Ag2GeS3 (space group Cmc2_1, No. 36); r2SCAN; Frohlich mass (hole) 0.97 m_0; Fröhlich effective mass for electrons 0.18 m_0
orthorhombic zinc silicon nitride; r2SCAN; Frohlich mass (hole) 1.9 m_0; Fröhlich effective mass for electrons 0.35 m_0
monoclinic arsenic(III) selenide (space group P2_1/c, No. 14); r2SCAN; Frohlich mass (hole) 1.1 m_0; Fröhlich effective mass for electrons 0.86 m_0
magnesium boron nitride (space group P4/mmm, No. 123); r2SCAN (remark: By 300 K the gap moves by over half of itself, which is too much for a theory of second order); Frohlich mass (hole) 2.4 m_0; Fröhlich effective mass for electrons 0.32 m_0